Computed values

Sc₄In₂CN (P3̄m1) by r2SCAN meta-GGA => field gradient Vzz (N) 0.08 ×10²¹ V/m², field gradient's asymmetry (N) 0.00, quadrupole coupling size (N) 0.041 MHz, highest NQR line (N) 0.031 MHz
Ca2Au15In2 (R-3m) by r2SCAN meta-GGA => field gradient Vzz (Ca) 1.53 ×10²¹ V/m², field gradient's asymmetry (Ca) 0.00, quadrupole coupling size (Ca) 1.51 MHz, highest NQR line (Ca) 0.324 MHz, field gradient Vzz (In) -10.2 ×10²¹ V/m², field gradient's asymmetry (In) 0.00
TlLaSiSe₄ (P2₁) by r2SCAN+rVV10 => field gradient Vzz (Si) -0.97 ×10²¹ V/m², field gradient's asymmetry (Si) 0.51
BaBAsS₄ (Pnma) by r2SCAN+rVV10 => field gradient Vzz (Ba) -0.86 ×10²¹ V/m², field gradient's asymmetry (Ba) 0.21, quadrupole coupling size (Ba) 4.93 MHz, highest NQR line (Ba) 2.48 MHz, field gradient Vzz (B) 2.39 ×10²¹ V/m², field gradient's asymmetry (B) 0.21
Hf₂TiNi₂ (P4/mbm) by r2SCAN meta-GGA => field gradient Vzz (Hf) 6.80 ×10²¹ V/m², field gradient's asymmetry (Hf) 0.46, quadrupole coupling size (Hf) 554 MHz, highest NQR line (Hf) 116 MHz, field gradient Vzz (Ti) 2.77 ×10²¹ V/m², field gradient's asymmetry (Ti) 0.00
Nb₂Pd (Fmmm) by r2SCAN meta-GGA => field gradient Vzz (Nb) 3.73 ×10²¹ V/m², field gradient's asymmetry (Nb) 0.66, quadrupole coupling size (Nb) 28.9 MHz, highest NQR line (Nb) 4.64 MHz, field gradient Vzz (Pd) -2.92 ×10²¹ V/m², field gradient's asymmetry (Pd) 0.01
CoIr (C2/m) by r2SCAN meta-GGA => field gradient Vzz (Co) -1.86 ×10²¹ V/m², field gradient's asymmetry (Co) 0.25, quadrupole coupling size (Co) 18.9 MHz, highest NQR line (Co) 4.03 MHz
CsTaCl₂F₄ (P4₂/mcm) by r2SCAN meta-GGA => field gradient Vzz (Cs) -6.11 ×10²¹ V/m², field gradient's asymmetry (Cs) 0.00, quadrupole coupling size (Cs) 0.507 MHz, highest NQR line (Cs) 0.109 MHz, field gradient Vzz (Ta) 37.7 ×10²¹ V/m², field gradient's asymmetry (Ta) 0.05
SrEuTcH6 (F-43m) by r2SCAN meta-GGA => field gradient Vzz (Sr) 2.09 ×10²¹ V/m², field gradient's asymmetry (Sr) 0.00, quadrupole coupling size (Sr) 15.4 MHz, highest NQR line (Sr) 2.57 MHz, field gradient Vzz (Eu) 7.06 ×10²¹ V/m², field gradient's asymmetry (Eu) 0.00
Sc₅Sn₂Bi₂ (Cmce) by r2SCAN meta-GGA => field gradient Vzz (Sn) 10.1 ×10²¹ V/m², field gradient's asymmetry (Sn) 0.09, field gradient Vzz (Bi) -11.1 ×10²¹ V/m², field gradient's asymmetry (Bi) 0.68, quadrupole coupling size (Bi) 114 MHz, highest NQR line (Bi) 18.2 MHz
C₄H₁₈N₂O₉P₂Zn (P1̄) by r2SCAN+rVV10 => field gradient Vzz (Zn) -2.12 ×10²¹ V/m², field gradient's asymmetry (Zn) 0.36, quadrupole coupling size (Zn) 6.26 MHz, highest NQR line (Zn) 1.83 MHz
CrAu₆Al₂ (Fmmm) by r2SCAN meta-GGA => field gradient Vzz (Cr) -1.62 ×10²¹ V/m², field gradient's asymmetry (Cr) 0.41, quadrupole coupling size (Cr) 5.89 MHz, highest NQR line (Cr) 3.03 MHz, field gradient Vzz (Al) -0.53 ×10²¹ V/m², field gradient's asymmetry (Al) 0.88